First-principles data

Calculations on NaBiTe2 (sodium bismuth telluride) [P3m1] with r2SCAN yield a unit-cell volume (4 atoms) of 164.7 Å³.
With PET-OMat-S (machine-learned potential), we obtain for Zn3InSnSe2 (zinc indium tin selenide) [R-3m] a unit-cell volume (hexagonal axes) of 449.7 Å³ and a number of atoms in the cell of 21.
Calculations on CaBe2As2 (calcium beryllium arsenide) [P-3m1] with PBEsol yield a unit-cell volume of 86.53 Å³, a number of formula units Z of 1 and a volume per atom of 17.30 Å³.
With r²SCAN+rVV10, we obtain for Ba2ZrTe2S2 [I4/mmm] a unit-cell volume (Z = 2) of 439.7 Å³.
With MACE-MPA-0+D3(BJ) (machine-learned potential), we obtain for TiZr3S6Se2 [R-3m] a unit-cell volume (hexagonal axes) of 806.1 Å³ and a number of formula units Z of 3.
With HSE06, we obtain for SrHfGeO5 [C2/c] a unit-cell volume of 449.9 Å³ and a number of formula units Z of 4.
Calculations on Cd2TaN3 (cadmium tantalum nitride) [C2/m] with PBEsol yield a unit-cell volume of 297.5 Å³, a number of formula units Z of 4 and a volume per atom of 12.40 Å³.
With r2SCAN, we obtain for Cd5HgSe6 (cadmium mercury selenide) [P3m1] a unit-cell volume of 347.9 Å³ and a number of formula units Z of 1.
With HSE06, we obtain for Au2HgSiS3Se [Cm] a unit-cell volume of 398.1 Å³ and a number of atoms in the cell of 16.
Calculations on WTi3O8 (tungsten titanium oxide) [Cmmm] with PBE yield a unit-cell volume (Z = 2) of 262.9 Å³.
Calculations on Li8CoO6 [P63cm] with CHGNet 0.3.0 (machine-learned potential) yield a unit-cell volume of 288.6 Å³ and a number of atoms in the cell of 30.
With revPBE, we obtain for NiRu2Zn [P4/mmm] a unit-cell volume of 53.54 Å³ and a number of formula units Z of 1.
Calculations on Al2Si2S3O3 [P1] with r2SCAN yield a unit-cell volume (Z = 1) of 143.9 Å³.
Calculations on AlBAs2 [P-62m] with rev-vdW-DF2 (remark: doubtful) yield a unit-cell volume (12 atoms) of 238.2 Å³.
With r²SCAN+rVV10, we obtain for Ba3YSb3 (barium yttrium antimonide) [C2/c] a unit-cell volume of 1080 Å³ and a number of formula units Z of 4.
Calculations on HgTe (mercury telluride) [P42/mnm] with Stillinger-Weber (force field) yield a unit-cell volume of 290.7 Å³ and a number of formula units Z of 4.
Calculations on BaMg5Si3 (barium magnesium silicide) [Cmcm] with r2SCAN yield a unit-cell volume (Z = 4) of 833.4 Å³.
With rev-vdW-DF2, we obtain for MnNiP2S6 [C2] a unit-cell volume (20 atoms) of 379.5 Å³.
Calculations on sulvanite Cu3NbTe4 [P-43m] with PBEsol yield a unit-cell volume of 201.4 Å³ and a number of formula units Z of 1.
With PBE+U, we obtain for Ba3CaCo2O6 (barium calcium cobalt oxide) [Cm] a unit-cell volume of 397.9 Å³ and a number of formula units Z of 2.
With r²SCAN+rVV10, we obtain for C5H9BCl3CuNO3 [Cc] a unit-cell volume of 1011 Å³ and a number of formula units Z of 4.
Calculations on Sc3Mg intermetallic [Pm-3m] with PBE yield a unit-cell volume of 96.60 Å³ and a number of atoms in the cell of 4.
Calculations on zincblende SiSn with optB88-vdW yield a unit-cell volume of 226.0 Å³ and a number of atoms in the cell of 8.
Calculations on Sn2Si3 (tin silicide) [Imm2] with PBEsol yield a unit-cell volume of 505.1 Å³, a number of formula units Z of 4 and a volume per atom of 25.26 Å³.
Calculations on Li4SmTm3Te8 (lithium samarium thulium telluride) [R-3m] with r²SCAN+rVV10 yield a unit-cell volume (hexagonal axes, Z = 3) of 1347 Å³.
Calculations on Ta2CuAl intermetallic [Pmmm] with PBE yield a unit-cell volume of 63.94 Å³ and a number of formula units Z of 1.
With r²SCAN+rVV10, we obtain for ZnNi4AlP (zinc nickel aluminum phosphide) [P4/mmm] a unit-cell volume of 81.29 Å³ and a number of atoms in the cell of 7.
Calculations on ScRuN (scandium ruthenium nitride) [P4/mmm] with r2SCAN yield a unit-cell volume of 924.8 Å³ and a number of atoms in the cell of 75.
Calculations on NdV6Co6 intermetallic [P6/mmm] with PBE yield a unit-cell volume (Z = 1) of 169.3 Å³.
With PBE, we obtain for cubic SrTiO3 a unit-cell volume of 61.28 Å³, a number of atoms in the cell of 5 and a volume per atom of 12.26 Å³.
Calculations on Pd2Al intermetallic [Pnma] with r²SCAN+D3 yield a unit-cell volume of 169.0 Å³ and a number of atoms in the cell of 12.
Calculations on Hf2TiN3 (hafnium titanium nitride) [P2/m] with PBE yield a unit-cell volume (Z = 2) of 132.9 Å³ and a volume per atom of 11.08 Å³.